Simulation summary

According to r2SCAN+rVV10, cubic MgAl2O4(110) with a cubic CoAl2O4(110) overlayer has a work of separation of 4.81 J/m², a shortest distance across of 1.91 Å and an interface dipole of 1.03 eV.
At the r2SCAN+rVV10 level, monoclinic Y2Si2O7(110) with a tetragonal Ir3Si(101) overlayer (remark: this method failed a lab check: work of separation) shows a work of separation of 1.18 J/m².